Within r2SCAN + spin-orbit coupling, AlSnSe2 in I4/mcm (remark: The undoped crystal's own electrons and holes change the coefficient by 10 μV/K or more up to 10²¹ per cm³ at 300 K, up to 10²¹ at 600 K and up to 10²¹ at 900 K, and the second set's often at heavier doping and lower temperature too. Those values, of which some even have their sign reversed, hang on the overlap, and on giving electrons and holes the same relaxation time. r2SCAN can close a real gap. HSE06 gives these bands no gap) is found to have an intrinsic S at 300 K of -5 μV/K, an intrinsic S at 600 K of -7 μV/K and an intrinsic S at 900 K of -8 μV/K.
Y3Zn8Ga3 in Immm was studied in r²SCAN, where its Im ε_inter at ħω = 0.5 eV equals 92, its Im ε_inter at ħω = 0.75 eV equals 55, its Im ε_inter at ħω = 1 eV equals 45, its Im ε_inter at ħω = 1.25 eV equals 32, its Im ε_inter at ħω = 1.5 eV equals 31 and its Im ε_inter at ħω = 2 eV equals 20.
Within GGA-PBEsol, LiCuS in P63/mmc is found to have a mean atomic volume of 14.4 A^3/atom.
In2GeSe in I-42d was studied in HSEsol, where its calculated minimum direct band gap equals 0.46 eV, its mass per unit volume equals 5.52 g/cm³ and its ΔE vs. competing phases equals 28 meV/atom.
Within r²SCAN, TaO(AsO4) in P4/n is found to have a highest lattice vibrational frequency of 1027 cm^-1, an ωLO,max at Γ of 1023 cm^-1, a phonon band centre of 416 cm^-1, a first-moment Debye temperature of 799 K, a largest phonon DOS gap of 97 cm^-1 and a zero-point vibrational energy (ZPVE) of 77.4 meV/atom.
Within PBEsol+DMFT, Cu2NiSiS3Te in Cm is found to have a largest persistent d-electron local moment in the paramagnet of 0.698 μ_B, a maximum instantaneous local moment of a d shell of 1.043 μ_B and a QP mass enhancement of 1.772.
Within r²SCAN, Sr2IrNbO6 in C2/m is found to have an energy above hull (E_hull) of 4 meV/atom, an E_coh of 6.04 eV/atom, a mass per unit volume of 7.32 g/cm³ and a ΔHf (incl. SOC) of -2.625 eV/atom.
Sr11Sb10 in I4/mmm was studied in r2SCAN+rVV10, where its N(EF) equals 0.31 per eV per atom.